Hf2N3Na (space group P-3m1), (0001) in-plane biaxial strain of +1% by WC -> calculated minimum vertical band gap 2.505 eV
Ba4CaMn2MoO12 (space group R3m) by DFT-HSE06 -> calculated smallest direct gap 3.34 eV
MoO4Pt (space group I4_1md) by MACE-MPA-0 (machine-learned potential) -> minimum optical phonon frequency ω_min at the Γ point (imaginary modes negative) 95.02 cm-1
AgF8LiPd2 (space group Cmmm) by r²SCAN shifted to the HSE06 gap -> calculated absorption onset relative to the band gap 0.09 eV, energy at which direct absorption first reaches 10 per micrometre 1.50 eV, α at 589 nm (direct transitions only) 19 per μm, maximum theoretical PV efficiency for a 0.5-micrometer-thick absorber (direct absorption only) 29.7 %
Ca3Pt2Zn (space group Pnma) by DFT-r2SCAN -> number of 5d electrons per platinum atom in filled states 9.5, occupied Pt 5d band center relative to the Fermi level -2.93 eV, number of 3d electrons per zinc atom in filled states 10, occupied Zn 3d band center relative to the Fermi level -7.54 eV
CaTe (space group P6_3/mmc), uniaxial ε_[1-100] = +1.5%, ε_⊥ = 0 by DFT-HSE06 -> calculated minimum vertical band gap 2.917 eV
CdI2-type Te2Ti by G0W0@r²SCAN -> G0W0 electron inelastic scattering length at 5 eV 1.5 nm, inelastic lifetime τ of 2 eV holes in the G0W0 approximation 6.4 fs, hot-hole inelastic mean free path λ_h at 2 eV from one-shot GW 2.5 nm
NiPt3 (space group P4/mmm) by DFT-r2SCAN -> square root of the per-axis mean-square displacement (MSD) of Ni at 0 K 0.040 Å, square root of the per-axis mean-square displacement (MSD) of Pt at 0 K 0.029 Å
MgPb2Se4Zn (space group P-42m) by DFT-PBEsol (remark: without LO-TO splitting) -> highest Γ-point phonon frequency 248 cm-1
Ba2GeS5Y (space group Cmc2_1), p-type transport by HSE06 with spin–orbit coupling -> max. power factor/τ (T = 300 K) 0.83 ×10¹⁰ W/(m K² s)
wolframite-type MoNiO4, calculated at 600 K by r²SCAN+U -> median mean free path of heat-carrying phonons 9.2 nm, κ-weighted median phonon speed 3.5 km/s, thermal-conductivity-weighted median phonon lifetime 2.5 ps
As4Be4Sn5 (space group F-43m) by DFT-HSE06 -> calculated smallest direct gap 1.87 eV, calculated E_g (with SOC) 1.77 eV
B4MoV (space group Immm) by DFT-r2SCAN -> average Bader volume of V 8.2 Å^3, average Bader volume of Mo 11.4 Å^3, average Bader volume of B 7.5 Å^3
Cu3Te2 (space group R32) by DFT-PBEsol (remark: without LO-TO splitting) -> highest Γ-point phonon frequency 217 cm-1
amorphous hafnium lanthanum oxide (La/(Hf+La) = 0.44) by r²SCAN+rVV10 (remark: a learned potential made the glass) -> specific mass 7.92 g/cm³
corundum-type O3V2, +1% biaxial strain parallel to (11-20), zero out-of-plane strain by DFT-HSE06 -> highest spin moment of any atom 1.899 μ_B; vs lab value: unstrained O3V2 (R-3c): ordered moment = 1.2 μB (for V)
Cs3FH2 (space group Immm) by DFT-PBEsol -> minimum optical phonon frequency ω_min at the Γ point (imaginary modes negative) 38.20 cm-1, ε_∞ (isotropic average) 2.989, n_avg (long-wavelength limit, mean over directions) 1.729
BaGa3Pt (space group I4mm) by DFT-r2SCAN -> number of 5p electrons per barium atom in filled states 5.9, occupied Ba 5p band center relative to the Fermi level -13.21 eV, number of 5d electrons per platinum atom in filled states 9.1, occupied Pt 5d band center relative to the Fermi level -3.28 eV, number of 4s electrons per gallium atom in filled states 1.3, occupied Ga 4s band center relative to the Fermi level -6.05 eV
Ag2BaO3 (space group Pmmn) by DFT-r2SCAN -> interband ε_2 at 3 eV 1.9, interband ε_2 at 5 eV 2.9
CaMg2P2 (space group P-3m1) by DFT-r2SCAN -> conduction-band density-of-states effective mass 1.6 mₑ, effective density of states in the conduction band at 300 K 5.1e+19 cm^-3, E_CB2 − E_CB1 1.30 eV, hole mass 0.52 mₑ, m*_DOS,h 0.65 mₑ, 300 K effective density of valence-band states N_V 1.3e+19 cm^-3
Ag3S8SnY3 (space group R-3m), p-type transport by HSE06 with spin–orbit coupling -> S (300 K, doping 1e+18 cm⁻³) 590 μV K⁻¹, S (300 K, doping 1e+19 cm⁻³) 393 μV K⁻¹, S (300 K, doping 1e+20 cm⁻³) 207 μV K⁻¹, S (300 K, doping 1e+21 cm⁻³) 37 μV K⁻¹
Ca2NiP2 (space group C2/m) by DFT-r2SCAN -> Ca 3d partial density of states at the Fermi level per eV per Ca atom 0.18, Ni 3d partial density of states at the Fermi level per eV per Ni atom 0.73, P 3p partial density of states at the Fermi level per eV per P atom 0.32
Au2Ca5N4 (space group P4/ncc) by r²SCAN shifted to the HSE06 gap -> refractive index in the long-wavelength limit 2.58, electronic part of the relative permittivity (ε_el) 6.68, optical constant n at 589 nm 2.78, optical anisotropy Δn in the long-wavelength limit 0.336, 589 nm birefringence 0.718, energy at which direct absorption first reaches 1 per micrometre 1.17 eV
CaGa3 (space group P6_3/mmc) by DFT-r2SCAN -> plasma frequency 5.79 eV, root-mean-square Fermi velocity 7.03 ×10⁵ m/s, ρλ 11.3 ×10⁻¹⁶ Ω m², minimum plasma frequency 4.83 eV, Drude plasma energy (maximum over directions) 7.33 eV, ρ × λ (best axis) 7.63 ×10⁻¹⁶ Ω m²